Computed values

[rev-vdW-DF2] rhombohedral GeSe (space group R3m), sheet, 3 layers: cleavage energy Ecl = 0.89 J/m²
[rSCAN] tantalum disulphide (space group R3̄m), nanosheet, 2 layers (remark: doubtful: it includes the strain energy of another functional's geometry): cleavage energy Ecl = 0.01 J/m²
[PBE+D3(BJ)] SnPtSe₄ (space group P2/m), nanosheet, 1 layer: cleavage energy Ecl = 0.49 J/m²
[rev-vdW-DF2] Ge₂SSe (space group Pmc2₁), nanosheet, 2 layers: cleavage energy Ecl = 0.51 J/m²